evGW0 from r2SCAN gives BaS2 (space group C2/c) a minimum direct band gap (evGW0) of 3.80 eV. evGW0 from r2SCAN predicts that TcAs4 (space group P-1) has a minimum direct band gap (evGW0) of 0.59 eV.